First-principles data

Task: estimate the r2SCAN result for SrAg₂Al₃ (P6/mmm).
Answer: unit-cell volume (6 atoms) 121.0 Å³

Q: What does HSE06+D3 give for L21 Mn₂VGa?
A: The unit-cell volume is 228.0 Å³ and the number of atoms in the cell is 16.

Task: estimate the HSE06 result for KRb₂Cu₃P₂ (R3̄m).
Answer: unit-cell volume (hexagonal axes) 622.9 Å³ and number of formula units Z 3

Q: What does MACE-MPA-0 (a learned potential that was trained on PBE), at its own relaxed structure and not DFT's give for Rh₂Si (Pnma)?
A: The unit-cell volume is 160.6 Å³, the number of formula units Z is 4 and the volume per atom is 13.38 Å³.